First-principles data

| crystal | symmetry | theory | result |
|---|---|---|---|
| Cu1 O6 Pt1 Sr2 | P2_1/c | r2SCAN+U | convex hull distance ΔE_hull 61 meV/atom; D(EF) 0.36 per eV per atom; bare linear specific-heat coefficient γb 8.5 mJ/(mol K²); crystallographic density Dx 7.14 g/cm³; heat of formation with spin-orbit effects included -1.708 eV per atom |
| Ba2 Pt1 S3 | Immm | r2SCAN+rVV10 | convex hull distance ΔE_hull 90 meV/atom; cohesive energy 5.02 eV per atom; D(EF) 0.36 per eV per atom; bare linear specific-heat coefficient γb 5.10 mJ/(mol K²); crystallographic density Dx 5.88 g/cm³; heat of formation with spin-orbit effects included -1.715 eV per atom |
| Co1 Cu6 S8 Sn1 | F-43m | r2SCAN | convex hull distance ΔE_hull 29 meV/atom; cohesive energy 3.82 eV per atom; D(EF) 0.70 per eV per atom; bare linear specific-heat coefficient γb 26.4 mJ/(mol K²); crystallographic density Dx 4.65 g/cm³; heat of formation with spin-orbit effects included -0.379 eV per atom |
| Mn3 O12 Ra4 Yb1 | R-3m | r2SCAN+U | convex hull distance ΔE_hull 0.0 meV/atom; D(EF) 0.20 per eV per atom; bare linear specific-heat coefficient γb 9.2 mJ/(mol K²); crystallographic density Dx 8.36 g/cm³; heat of formation with spin-orbit effects included -2.616 eV per atom |
| Mn1 Ru4 V5 | P4/mmm | r2SCAN | convex hull distance ΔE_hull 55 meV/atom; cohesive energy 5.47 eV per atom; D(EF) 0.91 per eV per atom; bare linear specific-heat coefficient γb 21.4 mJ/(mol K²); crystallographic density Dx 8.87 g/cm³ |
| Sr3BO5 | I4/mcm | r2SCAN | convex hull distance ΔE_hull 97 meV/atom; cohesive energy 5.67 eV per atom; D(EF) 0.44 per eV per atom; bare linear specific-heat coefficient γb 9.36 mJ/(mol K²); crystallographic density Dx 4.96 g/cm³ |
| YNiP | P-6m2 | r2SCAN | convex hull distance ΔE_hull 0.0 meV/atom; cohesive energy 5.39 eV per atom; D(EF) 0.46 per eV per atom; bare linear specific-heat coefficient γb 3.24 mJ/(mol K²); crystallographic density Dx 5.85 g/cm³ |
| In1 Si1 Y1 | Cmcm | r2SCAN | convex hull distance ΔE_hull 78 meV/atom; cohesive energy 4.31 eV per atom; D(EF) 0.45 per eV per atom; bare linear specific-heat coefficient γb 3.18 mJ/(mol K²); crystallographic density Dx 5.64 g/cm³ |
| Ba2 Bi2 Mn3 O2 | I4/mmm | r2SCAN | convex hull distance ΔE_hull 34 meV/atom; cohesive energy 4.04 eV per atom; D(EF) 0.09 per eV per atom; bare linear specific-heat coefficient γb 1.98 mJ/(mol K²); crystallographic density Dx 7.19 g/cm³; heat of formation with spin-orbit effects included -1.352 eV per atom |
| Be2 H6 Yb1 | P-1 | r2SCAN | convex hull distance ΔE_hull 77 meV/atom; cohesive energy 2.88 eV per atom; D(EF) 0.05 per eV per atom; bare linear specific-heat coefficient γb 1.08 mJ/(mol K²); crystallographic density Dx 3.87 g/cm³; heat of formation with spin-orbit effects included -0.247 eV per atom |
| Ag3 Ba2 Pt1 | Fmmm | r2SCAN | convex hull distance ΔE_hull 32 meV/atom; cohesive energy 3.48 eV per atom; D(EF) 0.36 per eV per atom; bare linear specific-heat coefficient γb 5.10 mJ/(mol K²); crystallographic density Dx 7.73 g/cm³; heat of formation with spin-orbit effects included -0.397 eV per atom |
| La3 Pd3 Zn1 | Cmcm | r2SCAN | convex hull distance ΔE_hull 43 meV/atom; cohesive energy 4.40 eV per atom; D(EF) 0.73 per eV per atom; bare linear specific-heat coefficient γb 12.04 mJ/(mol K²); crystallographic density Dx 7.98 g/cm³ |
| Ir1 Rh4 Sb3 Sr2 | P-4m2 | r2SCAN | convex hull distance ΔE_hull 36 meV/atom; cohesive energy 4.64 eV per atom; D(EF) 0.54 per eV per atom; bare linear specific-heat coefficient γb 12.7 mJ/(mol K²); crystallographic density Dx 8.99 g/cm³; heat of formation with spin-orbit effects included -0.628 eV per atom |
| SrMgAl4 | P6/mmm | r2SCAN | convex hull distance ΔE_hull 60 meV/atom; cohesive energy 3.14 eV per atom; D(EF) 0.48 per eV per atom; bare linear specific-heat coefficient γb 6.84 mJ/(mol K²); crystallographic density Dx 2.71 g/cm³ |
| Ni3 Zn1 | Pmmn | r2SCAN | convex hull distance ΔE_hull 37 meV/atom; cohesive energy 3.95 eV per atom; D(EF) 0.95 per eV per atom; bare linear specific-heat coefficient γb 8.92 mJ/(mol K²); crystallographic density Dx 9.08 g/cm³ |
| La6AlBi | P4/mmm | r2SCAN | convex hull distance ΔE_hull 62 meV/atom; cohesive energy 4.09 eV per atom; D(EF) 1.39 per eV per atom; bare linear specific-heat coefficient γb 26.32 mJ/(mol K²); crystallographic density Dx 6.96 g/cm³; heat of formation with spin-orbit effects included -0.400 eV per atom |
| Au10 Pd2 Sr1 | Fmmm | r2SCAN | convex hull distance ΔE_hull 26 meV/atom; cohesive energy 3.65 eV per atom; D(EF) 0.29 per eV per atom; bare linear specific-heat coefficient γb 9.0 mJ/(mol K²); crystallographic density Dx 15.33 g/cm³; heat of formation with spin-orbit effects included -0.250 eV per atom |
| Ti3CuGa2 | Cmmm | r2SCAN | convex hull distance ΔE_hull 23 meV/atom; cohesive energy 4.35 eV per atom; D(EF) 0.44 per eV per atom; bare linear specific-heat coefficient γb 6.24 mJ/(mol K²); crystallographic density Dx 6.31 g/cm³ |
| Ga2 In1 Sr1 Zn1 | Imm2 | r2SCAN | convex hull distance ΔE_hull 20 meV/atom; cohesive energy 2.70 eV per atom; D(EF) 0.24 per eV per atom; bare linear specific-heat coefficient γb 2.80 mJ/(mol K²); crystallographic density Dx 6.10 g/cm³ |
| Fe1 Mg1 O3 | Pnma | r2SCAN+U | convex hull distance ΔE_hull 129 meV/atom; D(EF) 0.13 per eV per atom; bare linear specific-heat coefficient γb 1.50 mJ/(mol K²); crystallographic density Dx 4.49 g/cm³ |
| Ag1 Pd1 Sn4 | P4/mmm | r2SCAN | convex hull distance ΔE_hull 69 meV/atom; cohesive energy 3.43 eV per atom; D(EF) 0.38 per eV per atom; bare linear specific-heat coefficient γb 5.34 mJ/(mol K²); crystallographic density Dx 7.92 g/cm³; heat of formation with spin-orbit effects included -0.095 eV per atom |
| Ag3 Ga1 La1 | Cmcm | r2SCAN | convex hull distance ΔE_hull 81 meV/atom; cohesive energy 3.36 eV per atom; D(EF) 0.50 per eV per atom; bare linear specific-heat coefficient γb 5.95 mJ/(mol K²); crystallographic density Dx 8.12 g/cm³ |
| Ti4WCo3 | P4/mmm | r2SCAN | convex hull distance ΔE_hull 48 meV/atom; cohesive energy 5.38 eV per atom; D(EF) 0.62 per eV per atom; bare linear specific-heat coefficient γb 11.68 mJ/(mol K²); crystallographic density Dx 8.16 g/cm³; heat of formation with spin-orbit effects included -0.270 eV per atom |
| Sr6Ga2Al | Immm | r2SCAN | convex hull distance ΔE_hull 48 meV/atom; cohesive energy 2.47 eV per atom; D(EF) 0.73 per eV per atom; bare linear specific-heat coefficient γb 15.48 mJ/(mol K²); crystallographic density Dx 3.35 g/cm³ |
| CaPtIn3 | I4mm | r2SCAN | convex hull distance ΔE_hull 93 meV/atom; cohesive energy 3.59 eV per atom; D(EF) 0.47 per eV per atom; bare linear specific-heat coefficient γb 5.55 mJ/(mol K²); crystallographic density Dx 7.86 g/cm³; heat of formation with spin-orbit effects included -0.585 eV per atom |
| Cu3Ga4 | C2/m | r2SCAN | convex hull distance ΔE_hull 54 meV/atom; cohesive energy 3.35 eV per atom; D(EF) 0.33 per eV per atom; bare linear specific-heat coefficient γb 5.39 mJ/(mol K²); crystallographic density Dx 7.44 g/cm³ |
| Mg3 Rh2 Sc3 | P-62m | r2SCAN | convex hull distance ΔE_hull 61 meV/atom; cohesive energy 4.01 eV per atom; D(EF) 0.62 per eV per atom; bare linear specific-heat coefficient γb 11.76 mJ/(mol K²); crystallographic density Dx 4.34 g/cm³ |
| Cu1 Tc4 Ti5 | P4/mmm | r2SCAN | convex hull distance ΔE_hull 17 meV/atom; cohesive energy 5.71 eV per atom; D(EF) 0.83 per eV per atom; bare linear specific-heat coefficient γb 19.5 mJ/(mol K²); crystallographic density Dx 7.83 g/cm³ |
| B1 Ir2 Rh1 Sc1 | P4/mmm | r2SCAN | convex hull distance ΔE_hull 51 meV/atom; cohesive energy 6.73 eV per atom; D(EF) 0.51 per eV per atom; bare linear specific-heat coefficient γb 5.95 mJ/(mol K²); crystallographic density Dx 13 g/cm³; heat of formation with spin-orbit effects included -0.731 eV per atom |
| Co3 Mn3 S8 | R-3m | r2SCAN | convex hull distance ΔE_hull 46 meV/atom; cohesive energy 4.11 eV per atom; D(EF) 0.30 per eV per atom; bare linear specific-heat coefficient γb 9.8 mJ/(mol K²); crystallographic density Dx 4.26 g/cm³ |
| Ba3 O9 Os1 Ru2 | R-3m | r2SCAN | convex hull distance ΔE_hull 11 meV/atom; cohesive energy 5.51 eV per atom; D(EF) 0.19 per eV per atom; bare linear specific-heat coefficient γb 6.9 mJ/(mol K²); crystallographic density Dx 7.52 g/cm³; heat of formation with spin-orbit effects included -2.020 eV per atom |
| Mg2 Pd1 Sr1 | Cmcm | r2SCAN | convex hull distance ΔE_hull 0.0 meV/atom; cohesive energy 2.77 eV per atom; D(EF) 0.60 per eV per atom; bare linear specific-heat coefficient γb 5.60 mJ/(mol K²); crystallographic density Dx 3.97 g/cm³ |